First-principles data

Within DFT (r2SCAN), Sc5Ni4Pd [P4/mmm] is found to have a unit cell volume (Z = 1) of 160.4 Å³ and a volume per atom of 16.04 Å³. Ni<sub>2</sub>PtCoSi<sub>4</sub> [No. 25] was studied in PET-OMat-S (machine-learned potential), where its unit cell volume equals 99.06 Å³ and its number of atoms in the cell equals 8. Within r²SCAN+rVV10, Pa<sub>2</sub>SrSe<sub>6</sub> [No. 162] is found to have a unit cell volume (9 atoms) of 288.4 Å³. Nb<sub>3</sub>GaO<sub>9</sub> [No. 15] was studied in DFT (r2SCAN), where its unit cell volume equals 827.3 Å³ and its number of atoms in the cell equals 52. VTiSi<sub>2</sub> [No. 47] was studied in SCAN, where its unit cell volume (Z = 1) equals 54.78 Å³. Within DFT (r2SCAN), anti-Ruddlesden–Popper Ca4As2O [I4/mmm] is found to have a unit cell volume (Z = 2) of 316.4 Å³. Within DFT (r2SCAN), indium(III) nitride (InN) [No. 187] is found to have a unit cell volume (2 atoms) of 26.12 Å³. BaAl4GeSi2 [P4/mmm] was studied in DFT (PBEsol), where its unit cell volume equals 168.3 Å³ and its number of atoms in the cell equals 8. NaNb2O4 [Imm2] was studied in DFT (r2SCAN), where its unit cell volume (14 atoms) equals 180.9 Å³ and its volume per atom equals 12.92 Å³. Within r²SCAN+rVV10, TmTbRb<sub>2</sub>Te<sub>4</sub> [No. 10] is found to have a unit cell volume of 290.6 Å³ and a number of atoms in the cell of 8. Within PET-OMat-S (machine-learned potential), CdCu<sub>7</sub> [No. 225] is found to have a unit cell volume (Z = 4) of 414.4 Å³. Within DFT (r2SCAN), CuSbN2 [I-42d] is found to have a unit cell volume of 213.3 Å³ and a number of formula units Z of 4. Zn<sub>2</sub>SnO<sub>6</sub>C [No. 1] was studied in r²SCAN+rVV10, where its unit cell volume (80 atoms) equals 844.0 Å³. Al<sub>12</sub>Mg<sub>16</sub>Th [No. 217] was studied in DFT (r2SCAN), where its unit cell volume (Z = 2) equals 1158 Å³. Within DFT (PBE), NiFe<sub>2</sub>B<sub>3</sub> [No. 63] is found to have a unit cell volume (Z = 4) of 190.5 Å³. Within B3LYP, hcp magnesium metal is found to have a unit cell volume (2 atoms) of 45.94 Å³.